DFT results

crystal, space group, system, method, remark, result, measured
AlIn7Sb8, F-43m, -, r2SCAN+rVV10, -, energy offset between the first and second valence bands 0.00 eV, -
SnTa2Zr, Cmcm, -, DFT (r2SCAN), -, Bader partial charge averaged over Zr sites 1.27 e; Bader partial charge averaged over Ta sites 0.14 e; Bader partial charge averaged over Sn sites -1.56 e, -
YLaTe3, Cmcm, at T = 300 K, r2SCAN+rVV10, -, lattice contribution to the thermal conductivity parallel to a 1.9 W/mK; lattice thermal conductivity along the b axis 1.0 W/mK; κph ∥ c 1.3 W/mK, -
Sn2Cu3Ca, C2/m, -, DFT (r2SCAN), -, copper 3d occupation number per atom 9.8; occupied Cu 3d band center relative to the Fermi level -3.22 eV; tin 5s occupation number per atom 1.6; occupied Sn 5s band center relative to the Fermi level -7.60 eV; tin 5p occupation number per atom 3.5; occupied Sn 5p band center relative to the Fermi level -2.79 eV, -
PbS (lead(II) sulfide), P6_3/mmc, -, hybrid DFT (HSE06), -, computed bandgap 0.26 eV, PbS (Fm-3m): band gap 0.4 eV (bulk)
Gd2MgZrO6, P21/c, -, r2SCANh, -, maximum local moment m_max 6.87 μ_B; net magnetization 0.00 T; energy of the lowest non-ferromagnetic order relative to the ferromagnetic state -1 meV per magnetic atom, -
Fe2Ni9Rh, P4/mmm, -, DFT (r2SCAN), -, electric field gradient (EFG) Vzz at iron nuclei -0.89 ×10²¹ V/m²; Fe quadrupolar asymmetry parameter ηQ 0.00; electric field gradient (EFG) Vzz at rhodium nuclei -1.15 ×10²¹ V/m²; Rh quadrupolar asymmetry parameter ηQ 0.00, -
β-W(111)/InSe(0001) (P-6m2) interface, -, -, r2SCAN+rVV10 with HSE06 band edges, this method failed a lab check: a barrier's change between two metals on one substrate, electron injection barrier 0.69 eV; hole injection barrier 0.42 eV, -
Ca3Pt3Cu, Cmcm, -, DFT (r2SCAN), -, electric field gradient (EFG) Vzz at copper nuclei 5.27 ×10²¹ V/m²; Cu quadrupolar asymmetry parameter ηQ 0.71; modulus of the copper nuclear quadrupole coupling e²Qq/h 28.0 MHz; maximum copper nuclear quadrupole resonance (NQR) frequency 15.1 MHz, -
AlGaCdTeS3, P1, -, r2SCAN+rVV10, -, V/N 24.9 Å^3/atom, -
Fe8Co4SiGe3, P-43m, -, PBEsol+DMFT, -, max. long-lived d moment (PM state) 2.514 μ_B; largest unscreened (instantaneous) d-shell local moment 2.721 μ_B, -
GaSI, Pca2_1, -, hybrid DFT (HSE06), -, computed bandgap 3.04 eV, -
B11 AgTi, -, r2SCAN-optimized structure, RPA, -, cohesive energy 3.72 eV atom⁻¹, -
SrCo2P2O8, P-1, -, r2SCAN+U, -, "hydrostatic pressure coefficient of the energy gap -7.7 meV/GPa; computed change in band gap per unit volumetric strain 0.48 eV; computed direct band gap deformation potential ∂Eg,dir/∂ln V -0.20 eV; logarithmic volume derivative of the magnetic moment 0.02; bulk modulus (K) 62.6 GPa", -
ZnCrSF5, P1, -, DFT-PBEsol, -, maximum atom-resolved spin moment 2.487 μ_B, -
rocksalt terbium arsenide, -, electron carriers, r2SCAN + SOC, "The undoped crystal's own electrons and holes change the coefficient by 10 μV/K or more up to 10²⁰ per cm³ at 300 K, up to 10²¹ at 600 K and up to 10²¹ at 900 K, and the second set's often at heavier doping and lower temperature too. Those values hang on the overlap, and on giving electrons and holes the same relaxation time. r2SCAN can close a real gap. In the DFT code and without spin-orbit coupling, HSE06 gives these bands no gap", highest power factor normalised by the relaxation time at room temperature 1.9 ×10¹⁰ W/(m K² s); highest power factor normalised by the relaxation time at 600 K 7.4 ×10¹⁰ W/(m K² s); highest power factor normalised by the relaxation time at 900 K 16 ×10¹⁰ W/(m K² s), -
Zn6Nb7, R-3m, -, DFT (r2SCAN), -, imaginary part of the dielectric constant due to interband transitions at 0.5 eV 97; imaginary part of the dielectric constant due to interband transitions at 0.75 eV 64; imaginary part of the dielectric constant due to interband transitions at 1 eV 55; imaginary part of the dielectric constant due to interband transitions at 1.25 eV 45; imaginary part of the dielectric constant due to interband transitions at 1.5 eV 36; imaginary part of the dielectric constant due to interband transitions at 2 eV 28, -
"β-Al1.25In0.25Ga0.5O3/β-(In0.125Ga0.875)2O3 heterojunction, strained to β-Ga2O3 (001)", -, -, a dielectric-dependent hybrid + SOC, -, CBO (β-(In0.125Ga0.875)2O3 relative to β-Al1.25In0.25Ga0.5O3) -0.834 eV; computed band gap of β-Al1.25In0.25Ga0.5O3 5.923 eV; computed band gap of β-(In0.125Ga0.875)2O3 4.863 eV, -
Ti2GeSi3, Pmmn, -, DFT (r2SCAN), -, imaginary part of the dielectric constant due to interband transitions at 3 eV 20; imaginary part of the dielectric constant due to interband transitions at 5 eV 18, -
kesterite copper zinc germanium selenide, -, -, HSE06+D3, -, formation energy per atom -0.45 eV atom⁻¹, -
FeSn2 (iron distannide), Fddd, -, DFT (r2SCAN), -, iron 3d occupation number per atom 6.8; occupied Fe 3d band center relative to the Fermi level -2.65 eV; tin 5s occupation number per atom 1.6; occupied Sn 5s band center relative to the Fermi level -7.12 eV; tin 5p occupation number per atom 2.6; occupied Sn 5p band center relative to the Fermi level -3.70 eV, -
C10H16Ag2Br4N4, P2_1/c, -, r2SCAN+rVV10, -, elastic stiffness constant C44 7.3 GPa; elastic stiffness constant C55 8.0 GPa; elastic stiffness constant C66 4.5 GPa; elastic stiffness constant C15 3.7 GPa; elastic stiffness constant C25 1.8 GPa; elastic stiffness constant C35 0.3 GPa, -
Pt2NiTe6, C2/m, -, r2SCAN+rVV10, -, Ni 3d partial density of states at the Fermi level per eV per Ni atom 0.37; Pt 5d partial density of states at the Fermi level per eV per Pt atom 0.17; Te 5s partial density of states at the Fermi level per eV per Te atom 0.010; Te 5p partial density of states at the Fermi level per eV per Te atom 0.32, -
luzonite-type Ga3InAs4, -, -, r2SCAN+rVV10, -, minimum gallium–arsenic bond distance d_min 2.46 Å; minimum indium–arsenic bond distance d_min 2.59 Å, -
CaGa2O4 (calcium gallate), Pna2_1, hydrogen interstitial, hybrid DFT (HSE06), -, ε(1+/1-) − Ev 4.35 eV; Ec − ε(1+/1-) 0.52 eV, -
CrAg3Cl2F6, C2/m, -, r2SCAN+U, -, V/N 15.8 Å^3/atom, -
Sn3Ni12Si, P4/mmm, -, DFT (r2SCAN), -, elastic stiffness constant C11 289 GPa; elastic stiffness constant C12 146 GPa; elastic stiffness constant C13 154 GPa; elastic stiffness constant C33 284 GPa; elastic stiffness constant C44 114 GPa; elastic stiffness constant C66 113 GPa, -
CeLiGe2, Pnma, -, DFT (r2SCAN), -, reflectivity for light of wavelength 450 nm 47 %; reflectivity for light of wavelength 550 nm 46 %; reflectivity for light of wavelength 633 nm 45 %; reflectivity for light of wavelength 650 nm 44 %, -
LuCsO2, R-3m, -, hybrid DFT (HSE06), -, computed smallest direct gap 4.114 eV, -
InRaIO6, P312, -, DFT (r2SCAN), -, modulus of the oxygen nuclear quadrupole coupling e²Qq/h 8.67 MHz; maximum oxygen nuclear quadrupole resonance (NQR) frequency 2.55 MHz, -
AuK2H3, C2/c, -, DFT (r2SCAN), -, electron effective mass m* 0.45 m₀, -
WNi2Cu, P4/mmm, -, DFT (r2SCAN), -, formation energy per atom 0.05 eV atom⁻¹, -